First-principles data

r2SCAN meta-GGA run on Mo [Im-3m] finished: cell volume V = 31.41 Å³, number of atoms in the cell = 2
DFT (PBEsol) run on AgAu2 [Immm] finished: cell volume V (6 atoms) = 101.1 Å³
r2SCAN+U run on Mg2Pd3Ti2O12 [C2/m] finished: conventional cell volume = 451.4 Å³, number of atoms in the cell = 38, volume per atom = 11.88 Å³
PET-OMat-S (machine-learned potential) run on TiGeO4 [Cmmm] finished: cell volume V = 123.2 Å³, number of formula units Z = 2
r2SCAN+rVV10 run on NiAs-type titanium monoselenide finished: volume of the conventional unit cell = 70.92 Å³, number of atoms in the cell = 4
r2SCAN meta-GGA run on CuRuF6 [P-1] finished: volume of the unit cell (8 atoms) = 99.04 Å³
r2SCAN meta-GGA run on Na2CdGeSe4 [I-4] finished: unit-cell volume = 457.8 Å³, number of atoms in the cell = 16, volume per atom = 28.61 Å³
r2SCAN+U run on Ni19OsO20 [P-1] finished: conventional cell volume (80 atoms) = 741.6 Å³, volume per atom = 9.270 Å³